At the r2SCAN+U level, Li₂PbUBr₈ [P1̄] shows a volume of the unit cell of 401.6 Å³ and a number of atoms in the cell of 12.